Computed values

With r2SCAN, we obtain for In3 La3 Pt1 Rh2 (space group #189) a states at the Fermi level of 0.55 per eV per atom.

With r2SCAN, we obtain for Pb3 Sb1 Zr5 (space group #193) a unscreened plasma energy of free electrons of 2.69 eV, a least unscreened plasma energy over polarisations of 2.05 eV, a lowest plasmon of 15.84 eV, a sunlight absorbed by an opaque piece of 48 %, a daylight through a 10 nm film of 29 % and a width of hyperbolic range of 0.00 eV.

With r2SCAN with HSE06's shift, we obtain for a-Si–Al–Zr–O–N (26.8 at.% Si, 6.1 at.% Al, 5.4 at.% Zr, 38.3 at.% O and 23.5 at.% N) (remark: a learned potential made the glass) a calculated Tauc gap of 4.178 eV and a refractive index at 633 nm of 1.845.

With GW (G0W0@r2SCAN), we obtain for Cu2 S1 Se2 Zr1 (space group #12) a quasiparticle weight at valence top of 0.73 and a quasiparticle weight at conduction bottom of 0.75.